Computed values

| Crystal | Symmetry | Functional | Result |
|---|---|---|---|
| La4Ga9Ge | Amm2, no. 38 | r²SCAN | unit-cell volume 625.8 Å³; number of formula units Z 2 |
| ordered CaS0.2Te0.8 | I-4m2, no. 119 | r²SCAN | volume of the unit cell 772.3 Å³; number of atoms in the cell 20; volume per atom 38.62 Å³ |